First-principles data

Crystal & Space group & Case & Functional & Defect formation energy at the valence band maximum (q = -2) [eV] & Defect formation energy at the valence band maximum (q = -3) [eV] \\
\hline
Al$_{5}$C$_{3}$N & P6$_{3}$/mmc, no. 194 & Al monovacancy, 4f (1/3, 2/3, z) with z = 0.05, growth limit where the defect's ΔH$_{f}$ is lowest & r²SCAN with HSE06 band edges & 5.62 & 6.99 \\